First-principles data

HgCdO2 [R-3m] by HSE → unit cell volume (hexagonal axes, 12 atoms) 199.6 Å³
YAg [P6<sub>3</sub>/mmc, no. 194] by r²SCAN → unit cell volume 107.2 Å³, number of formula units Z 2
Tl<sub>2</sub>PbSnSe<sub>4</sub> [C2, no. 5] by r²SCAN+rVV10 → unit cell volume (16 atoms) 466.9 Å³
Li<sub>3</sub>AgTe [P6<sub>3</sub>/m, no. 176] by SOGGA → cell volume (Z = 2) 212.6 Å³, volume per atom 21.26 Å³
Cu2Co8Ni [C2/m] by GGA-PBEsol → volume of the conventional unit cell (22 atoms) 232.5 Å³
Li<sub>2</sub>CoAl<sub>2</sub> [I4/mmm, no. 139] by GGA-PBE → unit cell volume 144.9 Å³, number of formula units Z 2, volume per atom 14.49 Å³
HfMo<sub>2</sub>N [Cmmm, no. 65] by r²SCAN-L → unit cell volume 117.0 Å³, number of formula units Z 2, volume per atom 14.62 Å³
SnGe2C3Si2 [P1] by r²SCAN → unit cell volume 114.5 Å³, number of formula units Z 1
MnIr<sub>3</sub> [I4/mmm, no. 139] by r²SCAN → cell volume V (8 atoms) 111.6 Å³
monoclinic tungsten dioxide [P2<sub>1</sub>/c, no. 14] by optB86b-vdW → unit cell volume (12 atoms) 134.3 Å³, volume per atom 11.19 Å³
Zr<sub>3</sub>Se<sub>2</sub> [I4/mmm, no. 139] by rVV10 → unit-cell volume (10 atoms) 225.2 Å³
CuS2 [R-3m] by r²SCAN+D3(BJ)-ATM → unit cell volume (hexagonal axes) 152.3 Å³, number of atoms in the cell 9, volume per atom 16.93 Å³
zinc-blende gallium arsenide [F-43m, no. 216] by MS2 → volume of the unit cell 181.0 Å³, number of atoms in the cell 8
Ga<sub>3</sub>AlNAs<sub>3</sub> [Amm2, no. 38] by GFN1-xTB (tight binding) → conventional cell volume (Z = 2) 328.4 Å³
NiPtAl<sub>4</sub> [P4/mmm, no. 123] by GGA-PBEsol → unit cell volume (Z = 1) 95.95 Å³
Li<sub>2</sub>NbVSe<sub>4</sub> [P-6m2, no. 187] by GGA-PBEsol → unit cell volume 136.2 Å³, number of formula units Z 1, volume per atom 17.03 Å³